compound & symmetry & system & method & remark & result \\
\hline
BaLaFeSnO6 & Pc, #7 & FM spin arrangement & M06-2X & - & max. atomic spin moment ms 4.384 μB \\
CuAuF5 & P-1, #2 & - & GW (G0W0 from r2SCAN) & - & Z(VBM) 0.57; quasiparticle renormalization factor Z at the CBM 0.64 \\
PrHf2F11 & Ibam, #72 & - & r2SCAN meta-GGA & - & cell volume per atom 15.3 Å³/atom \\
perovskite ScCrO3 & - & - & r2SCAN+U & - & energy offset ΔE to the next same-spin valence band 0.00 eV \\
ZnRh2O4 & Fd-3m, #227 & Zn_i defect & r2SCAN with HSE06 band edges & - & (2-/1-) CTL above the VBM 2.85 eV \\
Sr3Ag2Bi4 & C2/m, #12 & - & r2SCAN+rVV10 & - & bare conduction-electron plasma energy Ep 1.69 eV; smallest principal value of unscreened ħω_p 0.56 eV; lowest-energy plasmon 10.91 eV; opaque-surface solar absorptance α_sol 50 %; VLT (10 nm film) 34 %; hyperbolic spectral bandwidth Δ(ħω) 0.05 eV \\
Hf2SnB & P6_3/mmc, #194 & - & r2SCAN meta-GGA & - & 11 component of the elastic stiffness tensor in Voigt notation 242 GPa; 12 component of the elastic stiffness tensor in Voigt notation 60.8 GPa; 13 component of the elastic stiffness tensor in Voigt notation 64.7 GPa; 33 component of the elastic stiffness tensor in Voigt notation 238 GPa; 44 component of the elastic stiffness tensor in Voigt notation 85.2 GPa \\
HfTi3O8 & P-1 & (01-1) surface, ending in TiO over half a plane of O and 2 O & r2SCAN meta-GGA & - & surface energy per unit area 1.04 J/m^2 \\
Y2Pd3ZnAl4 & P-4m2 & - & r2SCAN meta-GGA & metallic, and in good metals electrons carry most of the heat & Pugh's ductility index (B/G) 5.40; P-wave velocity VP 4.72 km s⁻¹; transverse sound velocity 1.82 km s⁻¹; Debye-averaged speed of sound 2.06 km s⁻¹; TD 233 K; κL,min 0.67 W/m·K \\
Zr5InPb3 & P6_3/mcm, #193 & - & r2SCAN meta-GGA & - & ωp 2.56 eV; rms electron group velocity at EF 3.12 ×10⁵ m/s; product of electrical resistivity ρ and carrier mean free path λ 25.3 ×10⁻¹⁶ Ω m²; lowest plasma frequency ωp 1.92 eV; maximum plasma frequency 3.51 eV; resistivity–mean free path product along the best axis 15.3 ×10⁻¹⁶ Ω m² \\
MgSeO4 & I-4, #82 & - & r2SCAN shifted to the HSE06 gap & - & E_onset (direct absorption, α = 1/μm) 6.88 eV; calculated absorption onset relative to the band gap 0.59 eV; E_onset (direct absorption, α = 10/μm) 7.35 eV; direct absorption coefficient at 589 nm 0.00 per μm; ideal solar cell efficiency for a 0.5 μm thick absorber with direct absorption only 0.0 % \\
MgGaAlTe2Se2 & P1, #1 & - & r2SCAN+rVV10 and r2SCAN & - & maximum e33 over all directions 0.20 C/m²; highest longitudinal piezoelectric charge constant d 3.6 pC/N; largest shear piezoelectric strain coefficient 7.3 pC/N; absolute value of the hydrostatic piezoelectric modulus dh 0.5 pC/N; largest longitudinal piezoelectric voltage constant 45.1 mV m/N; largest squared electromechanical coupling coefficient for thickness vibration 0.7 % \\